Simulation summary

SrRuVO6 (P3), at 300 K
functional: r2SCAN meta-GGA
cubic forces at classical thermal displacements percent of harmonic: 15
four phonon percent of heat carrying phonons scattering: 7
tunnelling percent of conductivity: 7

SSe2Y2 (Immm), 300 K
functional: r²SCAN+rVV10
cubic forces at classical thermal displacements percent of harmonic: 18
four phonon percent of heat carrying phonons scattering: 7
tunnelling percent of conductivity: 2

ZnMnInS4 (Imma), at 600 K
functional: r2SCAN meta-GGA
cubic forces at classical thermal displacements percent of harmonic: 28
four phonon percent of heat carrying phonons scattering: 14
tunnelling percent of conductivity: 15

AlIn2MnS6 (C2/c), 300 K
functional: r2SCAN meta-GGA
cubic forces at classical thermal displacements percent of harmonic: 19
four phonon percent of heat carrying phonons scattering: 16
tunnelling percent of conductivity: 14

BLiO3Sr (P2_1/c), 600 K
functional: r2SCAN meta-GGA
cubic forces at classical thermal displacements percent of harmonic: 21
four phonon percent of heat carrying phonons scattering: 14
tunnelling percent of conductivity: 26

TaO(PO4) (tantalum oxide phosphate) (P4/n), 600 K
functional: r2SCAN meta-GGA
cubic forces at classical thermal displacements percent of harmonic: 17
four phonon percent of heat carrying phonons scattering: 20
tunnelling percent of conductivity: 7

AlNiO4Zn (C2/c), 300 K
functional: r²SCAN+U
cubic forces at classical thermal displacements percent of harmonic: 14
four phonon percent of heat carrying phonons scattering: 3
tunnelling percent of conductivity: 2

GeIn7IrO8 (F-43m), 300 K
functional: r2SCAN meta-GGA
cubic forces at classical thermal displacements percent of harmonic: 17
four phonon percent of heat carrying phonons scattering: 11
tunnelling percent of conductivity: 7